Ta$_{3}$Al$_{3}$B [Fd-3m] by r2SCAN -> Bader partial charge averaged over Ta sites 0.82 e, Bader partial charge averaged over Al sites -0.22 e, Bader partial charge averaged over B sites -1.80 e